Calculations on Ba2HfSe4 [P21/m] with r2SCAN+rVV10 yield a conduction-band density-of-states effective mass of 0.71 m0, an effective density of states at the conduction band edge at 300 K of 1.5e+19 cm⁻³, an E_CB2 − E_CB1 of 0.55 eV, an effective mass of a hole (m*h) of 1.1 m0, a mh* (DOS) of 2.5 m0 and a valence-band effective DOS at 300 K of 1e+20 cm⁻³.
With r2SCAN+U, we obtain for monoclinic AuFeSr₂O₆ [C2/m] a conduction-band density-of-states effective mass of 1.0 m0, an effective density of states at the conduction band edge at 300 K of 2.6e+19 cm⁻³, a gap to the next-higher conduction band in the same spin channel of 0.73 eV, an effective mass of a hole (m*h) of 2.2 m0, a mh* (DOS) of 2.9 m0 and a valence-band effective DOS at 300 K of 1.2e+20 cm⁻³.
With r2SCAN+U, we obtain for apatite-type Mn₃Ba₅O₁₂F a conduction-band density-of-states effective mass of 7.7 m0, an effective density of states at the conduction band edge at 300 K of 5.4e+20 cm⁻³, a gap to the next-higher conduction band in the same spin channel of 0.00 eV, an energy of the opposite-spin conduction band minimum above the CBM of 0.03 eV, an effective mass of a hole (m*h) of 7.8 m0 and a mh* (DOS) of 5.7 m0.
With r²SCAN, we obtain for orthorhombic Ta₂Bi₂PbO₉ [Cmcm] a conduction-band density-of-states effective mass of 1.0 m0, an effective density of states at the conduction band edge at 300 K of 2.7e+19 cm⁻³, an E_CB2 − E_CB1 of 0.01 eV, an effective mass of a hole (m*h) of 1.3 m0, a mh* (DOS) of 3.3 m0 and a valence-band effective DOS at 300 K of 1.5e+20 cm⁻³.
Calculations on YMn3Al4O12 [Im-3] with r2SCAN+U yield a conduction-band density-of-states effective mass of 40 m0, an effective density of states at the conduction band edge at 300 K of 6.3e+21 cm⁻³, a gap to the next-higher conduction band in the same spin channel of 0.00 eV, an effective mass of a hole (m*h) of 2.5 m0, a mh* (DOS) of 7.3 m0 and a valence-band effective DOS at 300 K of 4.9e+20 cm⁻³.
With r²SCAN, we obtain for monoclinic WBaO₂F₄ [P2/c] a conduction-band density-of-states effective mass of 11 m0, an effective density of states at the conduction band edge at 300 K of 9.5e+20 cm⁻³, an E_CB2 − E_CB1 of 0.00 eV, an effective mass of a hole (m*h) of 33 m0, a mh* (DOS) of 13 m0 and a valence-band effective DOS at 300 K of 1.2e+21 cm⁻³.
With r2SCAN+rVV10, we obtain for monoclinic Pm₂NdTl₃Te₆ [C2/m] a conduction-band density-of-states effective mass of 2.1 m0, an effective density of states at the conduction band edge at 300 K of 7.9e+19 cm⁻³, an E_CB2 − E_CB1 of 0.25 eV, an effective mass of a hole (m*h) of 0.22 m0, a mh* (DOS) of 0.21 m0 and a valence-band effective DOS at 300 K of 2.5e+18 cm⁻³.
With r2SCAN+U, we obtain for monoclinic VCrCa₂O₆ [P2₁/c] a conduction-band density-of-states effective mass of 2.3 m0, an effective density of states at the conduction band edge at 300 K of 8.6e+19 cm⁻³, a gap to the next-higher conduction band in the same spin channel of 0.17 eV, an effective mass of a hole (m*h) of 3.9 m0, a mh* (DOS) of 5.1 m0 and a valence-band effective DOS at 300 K of 2.9e+20 cm⁻³.